Formula	Symmetry	Theory	Electron DOS effective mass [mₑ]	Effective density of states in the conduction band at 300 K [cm^-3]	Energy offset of the second conduction band from the first [eV]	Hole eff. mass [mₑ]	Hole DOS effective mass [mₑ]	Effective density of states in the valence band at 300 K [cm^-3]
C2H6NO4RbS2	P2_1/c, No. 14	r²SCAN+rVV10	0.60	1.2e+19	0.53	25	18	1.9e+21